Calculated properties

MnCo3Se4 (P-43m) / revTPSS (remark: doubtful: the run may have ended in a false, metastable or unconverged electronic or spin state; other calculations of this phase find no net moment) / magnetic moment 9.33 μB per formula unit
LaCrGe₃ (P6₃/mmc, hexagonal) / LDA (remark: other calculations of this phase find no net moment) / total spin moment per formula unit 1.23 μB
Zn4Sn4O11 (P1) / r²SCAN / magnetic moment 0.00 μB/formula unit
NbBr2F2 (I4/mmm) / rev-vdW-DF2 / magnetic moment 0.00 μB per formula unit
Li₂MgPb₃ (Cmmm, orthorhombic) / r²SCAN / magnetic moment 0.00 μB per formula unit
Ti₂CrPt₂CuAl₂ (P-4m2, tetragonal) / r²SCAN / magnetic moment 0.00 μB per formula unit
PrCuO3 (R-3c) / HSE06 (remark: 4f moments left out) / magnetic moment 0.00 μB per formula unit
Ta₃NbN₆ (Cmm2, orthorhombic) / r²SCAN / net moment 0.00 μB per formula unit
TcNiSi₂ (Ibam, orthorhombic) / r²SCAN / total spin moment 0.00 μB/formula unit
TiCo₆Ni (Fm-3m, cubic) / r²SCAN / total magnetic moment 9.56 μB/formula unit
NiAg (P4/mmm, tetragonal) / rev-vdW-DF2 / magnetic moment 0.29 μB/formula unit
FeCu7 (Fm-3m) / HSE06 (remark: not the ground state) / magnetic moment per formula unit 3.35 μB
NaCr₂Se₄ (P2/m, monoclinic) / r²SCAN / net magnetic moment 5.29 μB per formula unit
LiMn₅N₄ (P-42m, tetragonal) / r²SCAN / total spin moment per formula unit 4.1 μB
Hf2MnFeRu4 (I4/mmm) / PBEsol+SOC (remark: another spin order may be lower) / net magnetic moment per formula unit 7.20 μB
Fe₅PtNi₄ (P4/mmm, tetragonal) / LDA (remark: another spin order may be lower) / total spin moment 15.62 μB per formula unit
TiMo₃B₄ (Amm2, orthorhombic) / r²SCAN / magnetic moment 0.00 μB/formula unit
berthierite (FeSb₂S₄) (Pnma, orthorhombic) / HSE06 (remark: in its own antiferromagnetic order) / magnetic moment 0.00 μB/formula unit
Cr₃OsO₈ (Pmmm, orthorhombic) / r²SCAN / magnetic moment 7.39 μB per formula unit
Fe₂GaB₂ (Cmmm, orthorhombic) / r²SCAN / total spin moment per formula unit 3.03 μB
Ba₂₄Sc₂₃SbO₆₀ (Pm, monoclinic) / r²SCAN / total magnetic moment per formula unit 0.00 μB
EuAu₆Si₃ (C2/m, monoclinic) / r²SCAN / magnetic moment 0.00 μB/formula unit
MnRh₃Sb₄ (Pmna, orthorhombic) / r2SCAN+rVV10 / magnetic moment 0.00 μB per formula unit
Ag2ZnSnS4 (I-4) / r2SCAN+rVV10 / net magnetic moment per formula unit 0.00 μB